First-principles data

formula; symmetry; method; theoretical offset of the smallest direct gap above Eg from the modified Becke–Johnson (mBJ) potential [eV]
LiScIrAs; F-43m; mBJ; 0.09